First-principles data

compound, space group, functional, remark, result
tetragonal ErB2C2, P4/mbm, DFT-PBE, -, conventional cell volume 99.90 Å³; number of formula units Z 2; volume per atom 9.990 Å³
monoclinic InSb3SeTe5, Pm, PBE+D3(BJ), -, conventional cell volume 300.2 Å³; number of formula units Z 1; volume per atom 30.02 Å³
rhombohedral LiHfZrIr2CuSn2, R3m, r²SCAN+rVV10, -, "conventional cell volume (hexagonal axes, Z = 3) 398.4 Å³; volume per atom 16.60 Å³"
Ti4CoIr, P4/mmm, DFT-r2SCAN, -, conventional cell volume 89.16 Å³; number of atoms in the cell 6
orthorhombic CdInON, Pca21, DFT-HSE06, -, conventional cell volume (16 atoms) 254.1 Å³; volume per atom 15.88 Å³
tetragonal PtCd2Zn, P4/mmm, optB88-vdW, -, conventional cell volume (Z = 1) 74.71 Å³
orthorhombic Cu2SiS3, Cmc21, DFT-HSE06, -, conventional cell volume (Z = 4) 428.6 Å³
trigonal CaMnZnF6, P-31c, PBE+U, -, conventional cell volume 253.1 Å³; number of formula units Z 2
hexagonal LiBeAs, P63/mmc, DFT-PBE, -, conventional cell volume 93.98 Å³; number of formula units Z 2
rhombohedral Mg2InB2, R-3m, DFT-r2SCAN, -, conventional cell volume (hexagonal axes) 216.8 Å³; number of atoms in the cell 15
tetragonal ScHfSn, P4/nmm, DFT-r2SCAN, -, conventional cell volume (Z = 2) 140.0 Å³
tetragonal Mg2GePbP4, I-4, DFT-r2SCAN, -, conventional cell volume 386.1 Å³; number of formula units Z 2
tetragonal CaIrGe3, I4mm, DFT-r2SCAN, -, conventional cell volume (10 atoms) 194.8 Å³
rhombohedral HfNF, R-3m, PET-MAD-S 1.6 (machine-learned potential), -, conventional cell volume (hexagonal axes) 207.2 Å³; number of atoms in the cell 18
monoclinic Ca2FeBiO6, C2/m, DFT (LDA), not the ground state; doubtful, conventional cell volume 242.5 Å³; number of formula units Z 2; volume per atom 12.13 Å³
orthorhombic Al2Ga2PAs3, Amm2, GFN1-xTB (tight binding), -, conventional cell volume (16 atoms) 359.5 Å³
orthorhombic K3RbBr4, Cmmm, r²SCAN+D4, -, conventional cell volume 591.6 Å³; number of formula units Z 2
tetragonal WCu8, I4/mmm, DFT-r2SCAN, -, conventional cell volume 217.7 Å³; number of atoms in the cell 18; volume per atom 12.09 Å³
monoclinic InGa2AlO6, Cm, DFT-PBEsol, -, conventional cell volume 224.3 Å³; number of formula units Z 2
monoclinic NiCoTe4, P2/m, r²SCAN+rVV10, -, conventional cell volume 136.0 Å³; number of formula units Z 1
InGa4P5, I-4m2, PET-OMat-S (machine-learned potential), -, conventional cell volume 438.3 Å³; number of formula units Z 2
monoclinic In2Sc2GaAlN6, Cm, DFT-PBEsol, -, conventional cell volume 321.2 Å³; number of atoms in the cell 24
Ba2Cu2HgO4, C2/m, DFT-r2SCAN, -, conventional cell volume (Z = 2) 340.2 Å³
TlAgCdSe2, P3m1, r²SCAN+rVV10, -, conventional cell volume 132.8 Å³; number of formula units Z 1
rhombohedral LaClAt2, R3m, r²SCAN+D3(BJ), -, "conventional cell volume (hexagonal axes, Z = 3) 474.7 Å³"
orthorhombic Nb2Ru2CN2, Imm2, r²SCAN+SOC, -, conventional cell volume 158.1 Å³; number of atoms in the cell 14
monoclinic LiSbSe2, Cm, DFT (LDA), -, conventional cell volume (8 atoms) 178.3 Å³; volume per atom 22.28 Å³
rhombohedral Mg2SnGeO6, R3, MACE-MPA-0 (machine-learned potential), -, conventional cell volume (hexagonal axes) 324.4 Å³; number of formula units Z 3
orthorhombic Tl2Ag2SeS, Ima2, MACE-MPA-0 (machine-learned potential), -, conventional cell volume (48 atoms) 1226 Å³
cubic CuAlC4N4, P-43m, SevenNet-0 (machine-learned potential), -, conventional cell volume (10 atoms) 205.3 Å³
CoTi2Cu2, P-3m1, DFT-r2SCAN, doubtful, conventional cell volume 68.38 Å³; number of atoms in the cell 5
trigonal Ti3Ru2Cu, P-3m1, DFT-PBEsol, -, conventional cell volume 84.45 Å³; number of atoms in the cell 6